Simulation summary

Q: What does r2SCAN give for CsMgNbO4 [F-43m]?
A: The unit cell volume (28 atoms) is 652.4 Å³ and the volume per atom is 23.30 Å³.

Task: estimate the PBEsol result for W2NbC3 [Cm].
Answer: unit cell volume (Z = 4) 255.2 Å³

Q: What does MACE-MPA-0 (machine-learned potential) give for PtSTe [P21/m] (remark: doubtful: it relaxed to a cell whose proportions differ from the given one's by over 8%)?
A: The unit cell volume is 141.0 Å³ and the number of formula units Z is 2.

Q: What does PBEsol give for BeHg2SSe2 [P3m1]?
A: The unit cell volume (6 atoms) is 115.4 Å³.

Task: estimate the LDA result for ScRh2Si2 [I4/mmm].
Answer: unit cell volume 149.3 Å³ and number of atoms in the cell 10

Task: estimate the r2SCAN result for Ca2Au9Zn2Sn [C222].
Answer: unit cell volume 539.6 Å³ and number of formula units Z 2

Q: What does r2SCAN give for Li2AcInS4 [I-42m]?
A: The unit cell volume is 356.0 Å³ and the number of atoms in the cell is 16.

Q: What does r²SCAN+rVV10 give for wolframite-type ScTaO4 [P2/c]?
A: The unit cell volume is 138.7 Å³ and the number of formula units Z is 2.

Q: What does PBE give for WZrS4 [C2]?
A: The unit cell volume (Z = 8) is 1429 Å³.

Task: estimate the r²SCAN+rVV10 result for P2O3S2 [P321].
Answer: unit cell volume 137.6 Å³ and number of atoms in the cell 7

Q: What does HSE06 give for In(OH)3 [R-3]?
A: The unit cell volume (hexagonal axes) is 765.2 Å³, the number of atoms in the cell is 84 and the volume per atom is 9.110 Å³.

Q: What does optB88-vdW give for HfTiNi8 [P4/m]?
A: The unit cell volume is 120.9 Å³ and the number of formula units Z is 1.

Task: estimate the PET-OMat-S (machine-learned potential) result for Ru2Co [Fmmm].
Answer: unit cell volume 160.6 Å³ and number of atoms in the cell 12

Task: estimate the r²SCAN+rVV10 result for RbTlHg2Br6 [P21/m].
Answer: unit cell volume (20 atoms) 648.8 Å³

Task: estimate the r2SCAN result for Hf2B2N [P-6m2].
Answer: unit cell volume 159.6 Å³ and number of formula units Z 3

Task: estimate the PBEsol result for InGaSb2 [P3m1].
Answer: unit cell volume 125.8 Å³ and number of formula units Z 1

Task: estimate the PBE result for SeO2 [P42/mnm].
Answer: unit cell volume 72.84 Å³, number of atoms in the cell 6 and volume per atom 12.14 Å³

Task: estimate the r²SCAN+U+rVV10 result for CaCo4(TeO3)4Cl2 [C2/c].
Answer: unit cell volume (92 atoms) 1428 Å³

Q: What does r²SCAN+rVV10 give for tetragonal CsAuI3 perovskite?
A: The unit cell volume is 809.6 Å³ and the number of atoms in the cell is 20.

Task: estimate the PET-OMAD-S+D3(BJ) (machine-learned potential) result for ordered In0.5Ga0.5Se0.5Te0.5 [P3m1].
Answer: unit cell volume 441.0 Å³ and number of atoms in the cell 16

Q: What does r2SCAN give for ScInSe3 [R3c]?
A: The unit cell volume (hexagonal axes) is 753.3 Å³ and the number of atoms in the cell is 30.

Q: What does r2SCAN give for Sr2RhO4 [I41/acd]?
A: The unit cell volume is 766.6 Å³ and the number of atoms in the cell is 56.

Task: estimate the SevenNet-l3i5 (machine-learned potential) result for Ag2ZnSnS4 [I-4].
Answer: unit cell volume 379.0 Å³ and number of atoms in the cell 16

Q: What does PET-OMat-S (machine-learned potential) give for Sc4Zr2Cr2ON [I4/mmm]?
A: The unit cell volume is 355.6 Å³ and the number of atoms in the cell is 20.

Task: estimate the PET-MAD-S 1.6 (machine-learned potential) result for NiAs-type NbS [P63/mmc].
Answer: unit cell volume 62.66 Å³ and number of atoms in the cell 4

Q: What does r²SCAN+rVV10 give for KMgPO4·6H2O [Pmn21]?
A: The unit cell volume (50 atoms) is 457.5 Å³ and the volume per atom is 9.150 Å³.

Q: What does r²SCAN+rVV10 give for KTl2(CO3)Cl [P63/mmc]?
A: The unit cell volume (16 atoms) is 312.2 Å³.

Q: What does r²SCAN0 give for HoFeO3 [Pnma]?
A: The unit cell volume is 219.0 Å³ and the number of atoms in the cell is 20.

Task: estimate the MACE-MPA-0 (machine-learned potential) result for 4H-GeC [P63mc].
Answer: unit cell volume (Z = 4) 99.08 Å³ and volume per atom 12.38 Å³

Q: What does PET-OMat-S (machine-learned potential) give for Mn8C3N [C2/m]?
A: The unit cell volume (24 atoms) is 233.4 Å³ and the volume per atom is 9.724 Å³.

Q: What does PBE give for RuPd2NiGe2 [P4/nmm]?
A: The unit cell volume is 179.0 Å³, the number of formula units Z is 2 and the volume per atom is 14.92 Å³.

Task: estimate the HSE06 result for CoAsP [P21/c].
Answer: unit cell volume 164.9 Å³, number of atoms in the cell 12 and volume per atom 13.74 Å³